crystal  symmetry  case  method  remark  ZPL energy for hole capture by the -1 charge state [eV]  relaxation energy for hole capture in charge state -1 [eV]  PL band maximum ħω_max for radiative capture of a VBM hole in charge state -1 [eV]  FWHM at 300 K of the luminescence from hole capture by a centre of charge -1 [eV]
SrCu₂O₂  I4₁/amd, #141  antisite Sr on the Cu sublattice  r²SCAN with HSE06 band edges  further charges may be stable  2.80  0.22  2.58  0.25